Simulation summary

Calculations on AgP$_{3}$O$_{6}$ [P2/m, no. 10] with hybrid DFT (HSE06) yield a volume of the unit cell of 146.1 Å³ and a number of atoms in the cell of 10. Calculations on LiAu$_{2}$Sb$_{2}$ [I4/mmm, no. 139] with DFT (r2SCAN) yield a cell volume V of 250.3 Å³ and a number of formula units Z of 2. Calculations on rutile SnO2 [P42/mnm] with RPBE yield a volume of the conventional unit cell (6 atoms) of 77.17 Å³. With DFT (r2SCAN), we obtain for NiZn$_{20}$Si$_{19}$P$_{40}$ [P1, no. 1] a unit cell volume (Z = 1) of 1510 Å³. Calculations on Fe$_{7}$Ga [I4/mmm, no. 139] with DFT (r2SCAN) yield a unit-cell volume (Z = 2) of 190.1 Å³. With MACE-MPA-0 (machine-learned potential), we obtain for HgPbF$_{6}$ [R$\bar{3}$, no. 148] (remark: doubtful: it relaxed to a cell whose proportions differ from the given one's by over 8%) a unit cell volume (hexagonal axes, Z = 3) of 418.6 Å³ and a volume per atom of 17.44 Å³. Calculations on NiCu$_{2}$Zn [I$\bar{4}$m2, no. 119] with DFT (r2SCAN) yield a conventional cell volume of 92.16 Å³, a number of formula units Z of 2 and a volume per atom of 11.52 Å³. With SevenNet-l3i5 (machine-learned potential), we obtain for Ga$_{2}$AsSb [R3m, no. 160] a unit-cell volume (hexagonal axes) of 633.8 Å³ and a number of formula units Z of 6.